Simulation summary

- Sc2Zr5S13 [P-1]: r2SCAN+rVV10 crystallographic density D_x 3.48 g/cm3, E_hull (compound itself excluded from the hull) 25 meV per atom, cohesive energy (E_coh) 5.79 eV/atom
- amorphous Ca70Zr20Fe10: r2SCAN (remark: a learned potential made the glass; the alloy has partly unmixed) mass density ρ_m 2.38 g/cm3
- monoclinic magnesium pyrovanadate [#12]: r2SCAN crystallographic density D_x 3.29 g/cm3, E_hull (compound itself excluded from the hull) 14 meV per atom, cohesive energy (E_coh) 5.74 eV/atom; vs measured: Mg2V2O7 (triclinic, P-1): density = 3.26 g/cm³ (from X-ray cell)
- amorphous Ta55Bi35Ti10 oxide: r2SCAN+rVV10 (remark: a learned potential made the glass) dens. 7.752 g/cm3, elastic modulus 74.386 GPa, mean cation coordination number 5.741, average distance between bonded atoms 2.093 Å, energy of formation from the elements -2.599 eV/atom